DFT results

With HSE06+SOC, we obtain for electrons in the conduction band of RuAl2 (space group I4/mmm, no. 139) a Seebeck coefficient S at T = 900 K and doping concentration 1e+18 cm⁻³ of 176 uV/K, a Seebeck coefficient S at T = 900 K and doping concentration 1e+19 cm⁻³ of 47 uV/K, a Seebeck coefficient S at T = 900 K and doping concentration 1e+20 cm⁻³ of -360 uV/K and a Seebeck coefficient S at T = 900 K and doping concentration 1e+21 cm⁻³ of -214 uV/K. Calculations on electrons in the conduction band of KH3PO3F (space group P21/c, no. 14) with r2SCAN+SOC yield a Seebeck coefficient S at T = 900 K and doping concentration 1e+18 cm⁻³ of -754 uV/K, a Seebeck coefficient S at T = 900 K and doping concentration 1e+19 cm⁻³ of -556 uV/K, a Seebeck coefficient S at T = 900 K and doping concentration 1e+20 cm⁻³ of -357 uV/K and a Seebeck coefficient S at T = 900 K and doping concentration 1e+21 cm⁻³ of -156 uV/K. With r2SCAN+SOC, we obtain for holes in thenardite (Na2SO4) (space group Fddd) (remark: The holes are so heavy that they may hop rather than move in bands, which the calculation assumes) a Seebeck coefficient S at T = 900 K and doping concentration 1e+18 cm⁻³ of 846 uV/K, a Seebeck coefficient S at T = 900 K and doping concentration 1e+19 cm⁻³ of 648 uV/K, a Seebeck coefficient S at T = 900 K and doping concentration 1e+20 cm⁻³ of 449 uV/K and a Seebeck coefficient S at T = 900 K and doping concentration 1e+21 cm⁻³ of 249 uV/K. Calculations on p-type conduction in CaTeO4 (space group Pbcn, no. 60) with HSE06+SOC yield a Seebeck coefficient S at T = 900 K and doping concentration 1e+18 cm⁻³ of 852 uV/K, a Seebeck coefficient S at T = 900 K and doping concentration 1e+19 cm⁻³ of 653 uV/K, a Seebeck coefficient S at T = 900 K and doping concentration 1e+20 cm⁻³ of 455 uV/K and a Seebeck coefficient S at T = 900 K and doping concentration 1e+21 cm⁻³ of 260 uV/K.